Simulation summary

[r2SCAN+rVV10] CsP2Si3 [Amm2]: unit cell volume = 1915 Å³, number of atoms in the cell = 72
[DFT (r2SCAN)] AgB16Co15 [Cm]: unit cell volume = 499.2 Å³, number of atoms in the cell = 64
[r2SCAN+rVV10] As2BeK4 [R-3m]: unit-cell volume (hexagonal axes) = 706.9 Å³, number of formula units Z = 3, volume per atom = 33.66 Å³
[hybrid DFT (HSE06)] NaNbRb2Se4 [I-42m]: cell volume (Z = 2) = 527.5 Å³, volume per atom = 32.97 Å³
[DFT-PBE] Cd3HgS3Se [P3m1]: unit cell volume = 217.1 Å³, number of atoms in the cell = 8, volume per atom = 27.14 Å³
[hybrid DFT (HSE06)] C4Hf2SiTi [P3m1]: cell volume V (Z = 1) = 110.3 Å³
[RPBE] CsCl-type OsZr: volume of the unit cell = 35.89 Å³, number of formula units Z = 1, volume per atom = 17.94 Å³
[DFT-PBEsol] Fe12Pd3Pt [Im-3m]: unit cell volume = 395.2 Å³, number of atoms in the cell = 32
[BEEF-vdW] PtTe [Cmcm]: unit-cell volume (8 atoms) = 186.2 Å³
[DFT (r2SCAN)] InSiZn3 [I4mm]: cell volume = 176.5 Å³, number of formula units Z = 2
[HISS] WIrTiAl [F-43m]: cell volume V (16 atoms) = 236.9 Å³
[DFT-PBEsol] LiPdSiY [F-43m]: volume of the unit cell (16 atoms) = 259.5 Å³
[DFT (r2SCAN)] GaS4Sc8 [I4/m]: cell volume V (26 atoms) = 522.1 Å³, volume per atom = 20.08 Å³
[vdW-DF2] Cu3Rh [I4/mmm]: volume of the unit cell = 110.9 Å³, number of atoms in the cell = 8
[DFT-PBEsol] AgHg2InS2Se2 [Cm]: conventional cell volume (Z = 2) = 419.7 Å³
[DFT (r2SCAN)] HHfLuO3 [P21]: conventional cell volume = 142.8 Å³, number of atoms in the cell = 12